First-principles data

We ran r2SCAN on Ta2Nb2Ir5 (space group Immm) and found that its volume of the conventional unit cell (Z = 2) is 284.9 Å³.

We ran PET-OMat-S (machine-learned potential) on Hf4PbC2As (space group P-6m2) and found that its volume of the conventional unit cell (Z = 1) is 136.4 Å³.

We ran PBE on ZrTiGe2 (space group Pmmn) and found that its volume of the conventional unit cell (8 atoms) is 142.8 Å³ and its volume per atom is 17.85 Å³.

When Ni₄N (space group #221) is calculated with OFR2, the volume of the conventional unit cell (Z = 1) is 49.98 Å³.

When Mn₃Au (space group #194) is calculated with r2SCAN, the volume of the conventional unit cell (8 atoms) is 125.0 Å³.

We ran SCAN on NbGaF₃ (space group #221) and found that its volume of the conventional unit cell is 76.99 Å³, its number of formula units Z is 1 and its volume per atom is 15.40 Å³.

When GeVCSn (space group #156) is calculated with PBEsol, the volume of the conventional unit cell is 70.89 Å³ and the number of atoms in the cell is 4.

We ran r2SCAN+D3(BJ) on HfSe3 (space group P21/m) and found that its volume of the conventional unit cell is 188.5 Å³, its number of atoms in the cell is 8 and its volume per atom is 23.56 Å³.

We ran HSE12s on Ca₂Ag₃In (space group #8) and found that its volume of the conventional unit cell is 299.9 Å³ and its number of formula units Z is 2.

When InGaS₃ (space group #161) is calculated with PBE, the volume of the conventional unit cell (hexagonal axes) is 623.3 Å³ and the number of atoms in the cell is 30.

When Rb₄Na₂AsP (space group #187) is calculated with PBEsol, the volume of the conventional unit cell is 272.1 Å³ and the number of formula units Z is 1.

When TaNbMo2 (space group P2/m) is calculated with optB86b-vdW, the volume of the conventional unit cell is 66.31 Å³ and the number of formula units Z is 1.

When NbW₁₄Mo (space group #65) is calculated with r2SCAN, the volume of the conventional unit cell (Z = 2) is 511.7 Å³.

When FeSn₈ (space group #189) is calculated with r2SCAN, the volume of the conventional unit cell (Z = 1) is 225.8 Å³.

When HPbOI (space group #12) is calculated with optB86b-vdW, the volume of the conventional unit cell is 342.0 Å³, the number of formula units Z is 4 and the volume per atom is 21.37 Å³.

We ran PBEsol on PdP₂ (space group #15) and found that its volume of the conventional unit cell (12 atoms) is 197.4 Å³.

We ran r2SCAN on FeNi₈ (space group #12) and found that its volume of the conventional unit cell (18 atoms) is 191.7 Å³.

When Pt₄Ge₃Si₃ (space group #187) is calculated with PET-OMAD-S (machine-learned potential), the volume of the conventional unit cell is 166.7 Å³ and the number of formula units Z is 1.

We ran PBEsol on Pd2AuSn (space group P4/mmm) and found that its volume of the conventional unit cell is 132.2 Å³ and its number of formula units Z is 2.

We ran MACE-MPA-0 (machine-learned potential) on CuHg₂InSe₄ (space group #8) and found that its volume of the conventional unit cell is 450.0 Å³, its number of atoms in the cell is 16 and its volume per atom is 28.12 Å³.

When ordered PbS₀.₈Se₀.₂ (space group #71) is calculated with LDA, the volume of the conventional unit cell is 500.2 Å³ and the number of atoms in the cell is 20.

When NdTeSe₂O (space group #129) is calculated with HSE06, the volume of the conventional unit cell is 230.3 Å³ and the number of atoms in the cell is 10.

When B1 ScN is calculated with LDA, the volume of the conventional unit cell is 86.55 Å³ and the number of atoms in the cell is 8.

We ran r2SCAN on PdZnIn₄ (space group #123) and found that its volume of the conventional unit cell (6 atoms) is 134.1 Å³.

When Co2AlSb (space group I4/mmm) is calculated with r2SCAN, the volume of the conventional unit cell is 269.4 Å³, the number of atoms in the cell is 16 and the volume per atom is 16.84 Å³.

When LiMo₂Al₅ (space group #123) is calculated with r2SCAN, the volume of the conventional unit cell is 116.8 Å³, the number of formula units Z is 1 and the volume per atom is 14.60 Å³.

When Ba₂SrZr₃O₉ (space group #123) is calculated with rigid-ion Morse (force field), the volume of the conventional unit cell (15 atoms) is 219.7 Å³ and the volume per atom is 14.64 Å³.

We ran r2SCAN on Be2Si2BiSb3 (space group C2) and found that its volume of the conventional unit cell is 403.2 Å³ and its number of atoms in the cell is 16.

We ran HSE06 on IrO₂ (space group #136) and found that its volume of the conventional unit cell (6 atoms) is 63.36 Å³.

When BaY₂(TeO₃)₄ (space group #2) is calculated with r2SCANh, the volume of the conventional unit cell (Z = 1) is 352.4 Å³ and the volume per atom is 18.55 Å³.

We ran r2SCAN+U on K₂CuMnCl₆ (space group #139) and found that its volume of the conventional unit cell is 483.0 Å³ and its number of formula units Z is 2.

We ran PBEsol on Al₂CrN₃ (space group #12) and found that its volume of the conventional unit cell (12 atoms) is 100.9 Å³.